Simulation summary

At the r²SCANh level, MgSn2O5 (space group Cmcm) shows a cell volume V of 411.2 Å³, a number of formula units Z of 4 and a volume per atom of 12.85 Å³.
At the MACE-MPA-0 (machine-learned potential) level, InGaSb2 (space group Cm) shows a volume of the unit cell of 263.7 Å³ and a number of atoms in the cell of 8.
At the DFT (r2SCAN) level, MoPd8 (space group I4/mmm) shows a cell volume V of 267.5 Å³ and a number of formula units Z of 2.
At the DFT-PBEsol level, Lu2B (space group Fm-3m) shows a unit-cell volume (Z = 4) of 233.4 Å³.